[r²SCAN+rVV10] C2H10N2Nd2O16S4 (space group P-1, No. 2): nitrogen 2p occupation number per atom = 3.9, VBM-referenced center of mass of the occupied N 2p partial DOS = -6.61 eV, hydrogen 1s occupation number per atom = 0.5, VBM-referenced center of mass of the occupied H 1s partial DOS = -5.61 eV, neodymium 5d occupation number per atom = 1.1, VBM-referenced center of mass of the occupied Nd 5d partial DOS = -3.81 eV